Computed values

Calculations on CuAlSnS4 in I-4 with DFT-HSE06 yield a cell volume per atom of 22.1 Å3/atom.

Calculations on tetragonal beryllium oxide (BeO) in P4_2/mnm (calculated at 600 K) with DFT-r2SCAN yield a phonon frequency below which 50% of the heat is carried for a grain size of 100 nm of 333 1/cm and a phonon frequency below which 90% of the heat is carried for a grain size of 100 nm of 556 1/cm.

With DFT-r2SCAN, we obtain for orthorhombic MgS6Sc2Ta in Imma an E_form of -1.77 eV/atom.

With r2SCAN+rVV10, we obtain for monoclinic AgCl8Cs4Rb3 in C2/m a principal EFG component Vzz at the Ag site of 4.84 ×10²¹ V/m² and a quadrupole asymmetry parameter for silver of 0.11.

Calculations on monoclinic BiGaLi4O6 in C2 with DFT-r2SCAN yield a Ga quadrupolar coupling constant CQ (absolute value) of 2.63 MHz and a maximum gallium nuclear quadrupole resonance (NQR) frequency of 1.45 MHz.

With DFT-r2SCAN, we obtain for orthorhombic Ba3Ge4Mg4 in Immm a shear modulus G of 33.0 GPa, a Young's modulus (Y) of 79.2 GPa, a negative ratio of transverse to axial strain of 0.20, a mass per unit volume of 4.55 g/cm^3, a bulk modulus under hydrostatic loading of 43.5 GPa and a universal anisotropy index A^U of 0.15.

With r2SCAN+rVV10, we obtain for rhombohedral Cs4Np3Se8Th in R-3m a Cs 5p PDOS per atom integrated over occupied states of 6.0, an EF-referenced center of mass of the occupied Cs 5p partial DOS of -10.49 eV, a Th 6d PDOS per atom integrated over occupied states of 2.4, a Th 5f PDOS per atom integrated over occupied states of 0.6, an EF-referenced center of mass of the occupied Th 5f partial DOS of -3.28 eV and a Np 6d PDOS per atom integrated over occupied states of 1.9.

With DFT-r2SCAN, we obtain for orthorhombic Ca3Ge4Pd4 in Immm (calculated at 300 K) a frequency at 50% cumulative lattice thermal conductivity of 40 1/cm and a frequency at 90% cumulative lattice thermal conductivity of 98 1/cm.

Calculations on In5GaNAs5 in Cm (at 6 GPa) with DFT (LDA) yield a theoretical bandgap energy of 0.00 eV.

With DFT-r2SCAN, we obtain for tetragonal Ru2V3W in P4/mmm an unscreened free-carrier plasma energy ħω_p of 4.16 eV, a lowest unscreened intraband plasma energy over electric-field directions of 3.67 eV, a lowest plasmon energy of 11.43 eV, a percentage of solar radiation absorbed by an opaque slab of 35 %, a visible transmittance T_vis at a film thickness of 10 nm of 12 % and a width of the hyperbolic region of 0.00 eV.

Calculations on triclinic Ni8PtRh6 in P-1 with DFT-r2SCAN yield an E_form of 0.00 eV/atom.

Calculations on NiPtCuGa in Pmmm with DFT-r2SCAN yield a temperature coefficient of resistivity at room temperature of 0.35 % per K, a ρ(77 K) of 2.1 micro-ohm cm, an electrical resistivity ρ at room temperature of a 8 nm wire oriented along the most favourable of the three axes of 24 micro-ohm cm, an electronic mean free path λ at room temperature weighted by contribution to the current of 15 nm, a Drude relaxation time at room temperature of 25 fs and an electronic thermal conductivity κe at room temperature estimated using the Wiedemann-Franz law of 63 W m⁻¹ K⁻¹.

With r2SCAN+rVV10 with HSE06 band edges, we obtain for S on the P site (S_P) in monoclinic BaP3 in C2/m (8j site at (0.08, 0.27, 0.71)) (remark: further charges may be stable) a trap level Et − Ev (1-/1+) of 0.95 eV and a trap depth Ec − Et (1-/1+) of 0.22 eV.

Calculations on orthorhombic Fe11VY in Imm2 with r2SCAN+DMFT at 600 K with a fixed double counting yield a magnetic-ion share of the DMFT DOS at the gap edge where that share is smaller (0 if gapless or if a wide band sets the gap) of 0.00 % and a mean persistent Fe moment (DMFT) of 1.21 μ_B.

Calculations on CaY2PdO6 in P21/c with DFT-HSE06 yield a theoretical minimum direct band gap of 3.66 eV and a theoretical SOC-corrected band gap of 3.52 eV.

Calculations on orthorhombic FeGeOSe in Pca2_1 with PBEsol+DMFT (remark: not the ground state) yield a maximum dynamically screened moment of a d shell in the paramagnetic state of 3.803 μ_B and a max. d-shell μ_inst of 3.833 μ_B.

Calculations on CuAl2O4 in Fd-3m with DFT-HSE06 yield a spin contribution to the Cu magnetic moment of 0.78 μ_B.

With r2SCAN+rVV10 with HSE06 band edges, we obtain for interstitial Nb (Nb_i) in cubic Ag3NbS4 in P-43m (remark: further charges may be stable) an unpaired-spin count for q = +2 of 1, an unpaired-spin count for q = +1 of 2 and an unpaired-spin count for q = 0 of 3.

Calculations on Ru2VSi in Fm-3m with DFT-r2SCAN yield an E_form of -0.64 eV/atom.

With PET-OMat-S (machine-learned potential), we obtain for orthorhombic ordered MgSe0.125Te0.875 in Fmm2 (-0.75% isotropic strain within the (100) plane) a cell volume per atom of 33.2 Å3/atom.

Calculations on double perovskite BaMn2NdO6 with r2SCAN+U (remark: 4f moments left out) yield a volume dependence of the magnetic moment, ∂ln m/∂ln V of 0.47 and a bulk modulus under hydrostatic loading of 178 GPa.

Calculations on Cu2Al2SeS3 in C2 with DFT-r2SCAN (remark: signs depend on the cell's orientation) yield an electronic contribution to the Pockels coefficient r22 of 0.35 pm/V.

With r2SCAN+rVV10, we obtain for orthorhombic BaBiPt in Imma a mean Bader effective charge QB of Ba of 1.31 e, a mean Bader effective charge QB of Pt of -0.86 e and a mean Bader effective charge QB of Bi of -0.45 e.

With DFT-PBEsol, we obtain for trigonal GeMoSi in P3_212 a cell volume per atom of 14.0 Å3/atom.